* amorphous 89SiO2·11ZnO: r²SCAN with HSE06's shift (remark: a learned potential made the glass) calculated Tauc optical gap 6.063 eV, n at 633 nm 1.495
* amorphous Ge33Sb28Se23S16: r²SCAN with HSE06's shift (remark: a learned potential made the glass; this method failed a lab check: Tauc gap, between like materials) calculated Tauc optical gap 0.525 eV
* amorphous 55.2Al2O3·17.2B2O3·27.6TiO2: r²SCAN with HSE06's shift (remark: a learned potential made the glass) calculated Tauc optical gap 4.517 eV, n at 633 nm 1.765
* amorphous Hf0.56La0.44O1.208N0.381: r²SCAN with HSE06's shift (remark: a learned potential made the glass) calculated Tauc optical gap 3.731 eV, n at 633 nm 2.240